Calculated properties

Within EV93, CsIF6 (R-3m) (remark: doubtful) is found to have a m_h* (harmonic average over directions) of 7.143 mₑ.

Within r2SCAN shifted to the HSE06 gap, Cu₂ICl (I4̄2d, no. 122) is found to have a calculated energy difference ΔE (absorption onset minus band gap) of 0.02 eV, a direct-transition absorption onset at α = 10 × 10⁴ cm⁻¹ of 4.23 eV, a direct absorption coefficient at 589 nm of 0.00 per μm and an ideal solar conversion efficiency of a 0.5 micron thick PV cell without phonon-assisted absorption of 11.0 %.

PuY₂K₃Se₆ (C2/m, no. 12) was studied in HSE06, where its calculated band-gap energy equals 2.28 eV.

Sr2Mg2P3 (C2/m) was studied in r2SCAN+SOC (remark: The undoped crystal's own electrons and holes change the coefficient by 10 μV/K or more up to 10¹⁹ per cm³ at 900 K, and the second set's often at heavier doping and lower temperature too. Those values hang on the gap, and on giving electrons and holes the same relaxation time. r2SCAN usually makes a gap too narrow. HSE06 gives these bands a gap of 1.10 eV), where its S (undoped, 600 K) equals -38 μV/K.